DFT results

tetragonal LiZnPS4 (I-4, tetragonal), pressure: 1.5 GPa by GGA-PBEsol (remark: without LO-TO splitting) → highest Γ-point phonon frequency 552 cm⁻¹